DFT results

SrCaCu2F8 (space group I-4) (at 300 K) was studied in r²SCAN, where its phonon thermal conductivity equals 1.9 W/mK, its isotopically pure lattice thermal conductivity equals 1.9 W/mK, its lattice contribution to the thermal conductivity with 100 nm grains equals 1.7 W/mK, its lattice component of thermal diffusivity equals 0.70 mm²/s, its isochoric heat capacity Cv equals 2.68 MJ/(m³ K) and its anharmonic phonon linewidth as a percentage of phonon frequency (weighted by heat capacity) equals 6.8.

CoNi2Pt (space group I-4m2) was studied in r²SCAN, where its absorptive part of the interband relative permittivity at 0.5 eV equals 88, its absorptive part of the interband relative permittivity at 0.75 eV equals 53, its absorptive part of the interband relative permittivity at 1 eV equals 36, its absorptive part of the interband relative permittivity at 1.25 eV equals 32, its absorptive part of the interband relative permittivity at 1.5 eV equals 34 and its absorptive part of the interband relative permittivity at 2 eV equals 30.

Within r²SCAN, intermetallic Pd₃Pt₃Sn₂ (space group Pmmm) is found to have a shear modulus G of 68.4 GPa, a Young modulus of 184 GPa, a lateral contraction ratio ν of 0.34, a calculated density of 14.7 g cm⁻³, a bulk modulus of 193 GPa and a universal elastic anisotropy (AU) of 0.25.

Within r2SCAN+U, K₄Mn₃F₁₀ (potassium manganese fluoride) (space group I4/mmm) is found to have a Neel temperature of 65 K, a mean-field estimate of the ordering temperature of 113 K, a Curie-Weiss temperature θCW of -120 K, a magnon band width of 12 meV and a spin-wave velocity along the fastest direction of 4.5 km s⁻¹.

Within r²SCAN, As₄Ga₄SZn (space group R3m) (at 600 K) is found to have a κph ∥ a of 9.9 W/mK, a lattice thermal conductivity along the b axis of 9.9 W/mK and a κ_lat (c axis) of 7.8 W/mK.

Within r2SCAN with HSE06 band edges, an O vacancy (V_O) in In₆WO₁₂ (indium tungsten oxide) (space group R3̄) (site 18f at 0.02 0.18 0.88, in the growth that favours it most) (remark: further charges may be stable) is found to have a formation energy in the +2 charge state with the Fermi level at the valence band maximum of -4.58 eV, a formation energy in the +1 charge state with the Fermi level at the valence band maximum of -1.30 eV and a formation energy in the 0 charge state with the Fermi level at the valence band maximum of 2.36 eV.

Within r²SCAN, La6Ga2Si (space group Immm) is found to have an average atomic basin volume of lanthanum from Bader analysis of 30.0 Å^3, an average atomic basin volume of gallium from Bader analysis of 29.3 Å^3 and an average atomic basin volume of silicon from Bader analysis of 38.9 Å^3.

a film of Zn(0001) on lithium niobate-type LiTaO₃(101̄0) was studied in r2SCAN+rVV10 (remark: this method failed a lab check: a work of adhesion's change between two substrates), where its reversible work per unit area to separate the interface into two free surfaces equals 0.38 J/m^2, its min(W_sep, 2γ_metal) equals 0.38 J/m^2 and its wetting angle equals 110 deg.